Simulation summary

With DFT-r2SCAN, we obtain for cubic Pb2Lu2O7 [Fd-3m] a cell volume (88 atoms) of 1177 Å³ and a volume per atom of 13.38 Å³.